Calculated properties

| compound | space group | system | method | electron effective mass [m_e] |
|---|---|---|---|---|
| Be1 Cd2 Se1 Te2 | #119 | - | PBEsol | 0.11 |
| Ca1 F6 K2 Mg1 | #225 | - | PBEsol | 0.53 |
| zinc-blende AlP | - | at 8 GPa | rSCAN | 0.31 |
| Se | #154 | - | r2SCAN+D3(BJ) | 0.44 |
| delafossite CuScO2 | R-3m | - | r2SCAN | 0.70 |
| Br2 Nb1 S2 | #2 | - | r2SCAN+rVV10 | 1.48 |
| Al2 Ga1 P2 Sb1 | #119 | - | PBEsol+D3(BJ) | 0.33 |
| tetragonal CsAuBr3 perovskite | - | - | revPBE+D3(BJ) | 0.14 |